[r2SCAN meta-GGA] A15 V₃Pd (No. 223): bulk modulus = 184 GPa
[r2SCAN meta-GGA] BaAuAl₂Sn (No. 107): density of states at the Fermi level with spin-orbit coupling = 0.30 per eV per atom